At the r²SCAN level, orthorhombic intermetallic HoPdGa2 (space group Cmcm, orthorhombic) shows a reflectance at 450 nm of 48 %, a reflectance at 550 nm of 52 %, a reflectance at 633 nm of 54 % and a reflectance at 650 nm of 54 %.

According to r²SCAN, Ti4AgGa5 (space group P4/mmm) has a reflectance at 450 nm of 48 %, a reflectance at 550 nm of 48 %, a reflectance at 633 nm of 52 % and a reflectance at 650 nm of 53 %.

According to r²SCAN, Li2YTl (space group Fm-3m) has a reflectance at 450 nm of 47 %, a reflectance at 550 nm of 45 %, a reflectance at 633 nm of 45 % and a reflectance at 650 nm of 45 %.

According to r²SCAN, tetragonal calcium platinum gallium arsenide Ca2Pt7GaAs3 (space group I-4m2, tetragonal) has a reflectance at 450 nm of 47 %, a reflectance at 550 nm of 55 %, a reflectance at 633 nm of 57 % and a reflectance at 650 nm of 58 %.

According to r²SCAN, hexagonal V4C2PS (space group P-6m2, hexagonal) has a reflectance at 450 nm of 43 %, a reflectance at 550 nm of 52 %, a reflectance at 633 nm of 50 % and a reflectance at 650 nm of 50 %.

At the r²SCAN level, IrCu5Ga2 (space group Pbam) shows a reflectance at 450 nm of 53 %, a reflectance at 550 nm of 60 %, a reflectance at 633 nm of 63 % and a reflectance at 650 nm of 64 %.

At the r²SCAN level, Fe3Pd (space group P4/mmm) shows a reflectance at 450 nm of 57 %, a reflectance at 550 nm of 55 %, a reflectance at 633 nm of 56 % and a reflectance at 650 nm of 57 %.

At the r²SCAN level, tetragonal lithium lanthanum rhodium arsenide LiLa2Rh4As3 (space group P-4m2, tetragonal) shows a reflectance at 450 nm of 49 %, a reflectance at 550 nm of 45 %, a reflectance at 633 nm of 46 % and a reflectance at 650 nm of 45 %.

According to r²SCAN, tetragonal intermetallic ZrPtCu (space group I4mm, tetragonal) has a reflectance at 450 nm of 39 %, a reflectance at 550 nm of 46 %, a reflectance at 633 nm of 46 % and a reflectance at 650 nm of 46 %.

According to r²SCAN, Ba2Mg4SnGe3 (space group P-4m2) has a reflectance at 450 nm of 51 %, a reflectance at 550 nm of 43 %, a reflectance at 633 nm of 38 % and a reflectance at 650 nm of 38 %.

At the r²SCAN level, orthorhombic intermetallic CoZnGa4 (space group Ibam, orthorhombic) shows a reflectance at 450 nm of 56 %, a reflectance at 550 nm of 54 %, a reflectance at 633 nm of 58 % and a reflectance at 650 nm of 59 %.

According to r²SCAN+rVV10, hexagonal intermetallic Y3ZrBi5 (space group P63/mcm, hexagonal) has a reflectance at 450 nm of 53 %, a reflectance at 550 nm of 59 %, a reflectance at 633 nm of 55 % and a reflectance at 650 nm of 54 %.